Computed values

[PBEsol] Ti2ZrC3 (space group No. 139): minimum optical phonon frequency ω_min at the Γ point (imaginary modes negative) = 206.7 cm⁻¹, coefficient of linear expansion at room temperature averaged over the three principal axes = 5.931 10⁻⁶/K, macroscopic Grüneisen parameter at room temperature = 1.606, constant-pressure heat capacity at room temperature = 109.26 J/(mol K), S(298.15 K) = 87.66 J/(mol K)
[PBEsol, quasi-harmonic to first order, at constant pressure] GaAl4 (space group No. 63): isobaric heat capacity C_p at room temperature (PBEsol) = 122.5 J/(mol K)
[r²SCAN, harmonic, at constant volume] K5Ag2Se2Cl3 (space group No. 139): lattice specific heat at 298 K in the harmonic approximation (r2SCAN) = 292 J/(mol K)
[PBEsol] TiNiGe half-Heusler: minimum optical phonon frequency ω_min at the Γ point (imaginary modes negative) = 245.9 cm⁻¹, coefficient of linear expansion at room temperature averaged over the three principal axes = 8.008 10⁻⁶/K, macroscopic Grüneisen parameter at room temperature = 1.502, constant-pressure heat capacity at room temperature = 68.31 J/(mol K), S(298.15 K) = 76.38 J/(mol K)
[a learned potential, quasi-harmonic to first order, at constant pressure, on a structure that the potential relaxed and DFT didn't] filled skutterudite BaIr4As12: constant-pressure heat capacity at room temperature from a machine-learning potential = 400 J/(mol K)
[PET-OMAD-S (machine-learned potential)] GaYN2 (space group No. 115): minimum optical phonon frequency ω_min at the Γ point (imaginary modes negative) = 159.3 cm⁻¹, coefficient of linear expansion at room temperature averaged over the three principal axes = 2.753 10⁻⁶/K, macroscopic Grüneisen parameter at room temperature = 0.499, constant-pressure heat capacity at room temperature = 78.72 J/(mol K), S(298.15 K) = 83.84 J/(mol K)
[PET-OMat, harmonic (on a structure that the potential relaxed and DFT didn't)] PuMnH8 (space group No. 126): edge ratio ν_high/ν_low of the lowest-lying vibrational band gap predicted by an ML potential (1 for a gapless spectrum) = 1.47, zero-point energy from a machine-learned potential = 166.2 meV/atom, harmonic lattice entropy at 298 K from ML force field phonons = 114 J/(mol K), lattice specific heat C_v at 298 K (harmonic phonons, ML potential) = 106 J/(mol K)
[PBEsol, quasi-harmonic to first order, at constant pressure, with the electrons' part, if any] Ga3Si5P2 (space group No. 160): isobaric heat capacity C_p at room temperature (PBEsol) = 213 J/(mol K)